Researchers measured I (orthorhombic, 293 K) and found that its heat capacity is 3.3 k_B per atom.

Researchers measured I (mean over 0-100 °C, 273 to 373 K) and found that its heat capacity is 3.4 k_B per atom.

When I (mean over range, 273 to 373 K) is measured, the heat capacity is 3.5 k_B per atom.